Computed values

cubic pyrochlore Ta₂Ca₂O₇ / r²SCAN+rVV10 / unit cell volume (Z = 8) 1126 Å³
GaInAu₂Y (space group P4/nmm, no. 129) / r2SCAN meta-GGA / unit cell volume 210.8 Å³ / number of atoms in the cell 10 / volume per atom 21.08 Å³